Calculated properties

PBEsol+DMFT gives the (001) facet of NiPt₂ (space group I4₁/amd) (d_slab = 5.7 Å) an electronic heat capacity coefficient γ of 37.47 mJ/(mol K²).

r2SCAN+rVV10, harmonic, at constant volume gives Mg2PtAg (space group Fm-3m) a harmonic heat capacity at 298 K by r2SCAN of 93.2 J/(mol K).

r2SCAN gives RuCo₂Mo (space group Pmm2) an energy above hull of 138 meV/atom, a cohesive energy of 5.22 eV/atom, a states at Fermi level of 0.77 per eV per atom, an unenhanced Sommerfeld coefficient of 7.28 mJ/(mol K²) and a density of 10.43 g/cm³.

PBEsol+DMFT gives V₂CSn (space group R3̄m) an electronic heat capacity coefficient γ of 9.984 mJ/(mol K²).

r2SCAN gives Ir₃Rh₂Ni (space group C2/c) an energy above hull of 38 meV/atom, a cohesive energy of 6.14 eV/atom, a states at Fermi level of 1.16 per eV per atom, an unenhanced Sommerfeld coefficient of 16.38 mJ/(mol K²), a density of 17.17 g/cm³ and a formation energy with spin-orbit coupling of 0.000 eV/atom.

r2SCAN predicts that PdVTa₆ (space group I4/mmm) has an energy above hull of 71 meV/atom, a cohesive energy of 7.12 eV/atom, a states at Fermi level of 0.74 per eV per atom, an unenhanced Sommerfeld coefficient of 14.00 mJ/(mol K²), a density of 15.12 g/cm³ and a formation energy with spin-orbit coupling of -0.063 eV/atom.

r2SCAN predicts that Ni3PtCu3 (space group P63/m) has an energy above hull of 79 meV/atom, a cohesive energy of 4.49 eV/atom, a states at Fermi level of 0.83 per eV per atom, an unenhanced Sommerfeld coefficient of 13.72 mJ/(mol K²), a density of 11.39 g/cm³ and a formation energy with spin-orbit coupling of -0.013 eV/atom.

r2SCAN gives PtScLa (space group P4/nmm) an energy above hull of 0.0 meV/atom, a cohesive energy of 5.53 eV/atom, a states at Fermi level of 1.07 per eV per atom, an unenhanced Sommerfeld coefficient of 7.59 mJ/(mol K²), a density of 8.42 g/cm³ and a formation energy with spin-orbit coupling of -0.989 eV/atom.

r2SCAN+rVV10 predicts that BaPo (space group Fm-3m) has a vibrational entropy (50 K) of 26.4 J/(mol K), a vibrational entropy (100 K) of 55.0 J/(mol K), a vibrational entropy (200 K) of 88.0 J/(mol K), a vibrational entropy (298 K) of 107.6 J/(mol K), a vibrational entropy (600 K) of 142.2 J/(mol K) and a vibrational entropy (1000 K) of 167.6 J/(mol K).

PBEsol gives hexagonal MoP a mean linear thermal expansion coefficient at 300 K of 5.216 10⁻⁶/K, a mean Grüneisen parameter at 300 K of 1.465, a heat capacity at constant pressure at 300 K of 42.78 J/(mol K) and an entropy at 298.15 K of 41.06 J/(mol K).

r2SCAN gives IrCa₄ (space group I4₁/amd) an energy above hull of 0.0 meV/atom, a cohesive energy of 3.37 eV/atom, a states at Fermi level of 0.52 per eV per atom, an unenhanced Sommerfeld coefficient of 6.10 mJ/(mol K²), a density of 3.49 g/cm³ and a formation energy with spin-orbit coupling of -0.255 eV/atom.

r2SCAN predicts that Al₃Li₄Ge₃O₁₂Cl (space group P4̄3n) has a vibrational entropy (50 K) of 23 J/(mol K), a vibrational entropy (100 K) of 92 J/(mol K), a vibrational entropy (200 K) of 248 J/(mol K), a vibrational entropy (298 K) of 391 J/(mol K), a vibrational entropy (600 K) of 715 J/(mol K) and a vibrational entropy (1000 K) of 989 J/(mol K).

PBEsol+DMFT predicts that Al₄CuCo₅WTi (space group Pmmm) has an electronic heat capacity coefficient γ of 35.56 mJ/(mol K²).

PBEsol+DMFT gives Ni₇Co₃ (space group C2/m) an electronic heat capacity coefficient γ of 218.5 mJ/(mol K²).

r2SCAN gives CaLiGe₂ (space group Pnma) an energy above hull of 0.0 meV/atom, a cohesive energy of 3.43 eV/atom, a states at Fermi level of 0.33 per eV per atom, an unenhanced Sommerfeld coefficient of 3.12 mJ/(mol K²) and a density of 3.80 g/cm³.

PBEsol+DMFT gives β-MoGe₂ (-1.6% axial strain in the [001] direction) an electronic heat capacity coefficient γ of 0.792 mJ/(mol K²).

r2SCAN predicts that Ni₆Fe₂Ge (space group C2/m) has an energy above hull of 61 meV/atom, a cohesive energy of 4.68 eV/atom, a states at Fermi level of 0.73 per eV per atom, an unenhanced Sommerfeld coefficient of 15.39 mJ/(mol K²) and a density of 8.88 g/cm³.

PBEsol+DMFT gives Pt₂Co₇Y₃ (space group R3̄m) an electronic heat capacity coefficient γ of 99.20 mJ/(mol K²).

r2SCAN predicts that Sn₃Mg₆Ca₂ (space group P6̄2m) has an energy above hull of 108 meV/atom, a cohesive energy of 2.52 eV/atom, a states at Fermi level of 0.27 per eV per atom, an unenhanced Sommerfeld coefficient of 7.2 mJ/(mol K²), a density of 3.26 g/cm³ and a formation energy with spin-orbit coupling of -0.318 eV/atom.

r2SCAN predicts that Pd₂YBa (space group P4/mmm) has an energy above hull of 38 meV/atom, a cohesive energy of 4.31 eV/atom, a states at Fermi level of 0.45 per eV per atom, an unenhanced Sommerfeld coefficient of 4.28 mJ/(mol K²) and a density of 7.31 g/cm³.

PBEsol+DMFT gives GaNi₄Hf (space group Cmmm) an electronic heat capacity coefficient γ of 11.106 mJ/(mol K²).

r2SCAN gives Pt₅Pd₂V (space group Pbam) an energy above hull of 33 meV/atom, a cohesive energy of 5.43 eV/atom, a states at Fermi level of 0.96 per eV per atom, an unenhanced Sommerfeld coefficient of 18.08 mJ/(mol K²), a density of 17.27 g/cm³ and a formation energy with spin-orbit coupling of -0.266 eV/atom.

PBEsol+DMFT predicts that TiHfN (space group P4/nmm) (cell parameters taken from HfCrN) has an electronic heat capacity coefficient γ of 7.209 mJ/(mol K²).

r2SCAN predicts that La4Mg3Zn (space group P4/mmm) has an energy above hull of 4 meV/atom, a cohesive energy of 2.97 eV/atom, a states at Fermi level of 1.00 per eV per atom, an unenhanced Sommerfeld coefficient of 18.88 mJ/(mol K²) and a density of 4.78 g/cm³.